First-principles data

BaGeAs2O6 in R-3, rhombohedral
functional: HSE06
unit-cell volume (hexagonal axes): 432.3 Å³
number of formula units Z: 3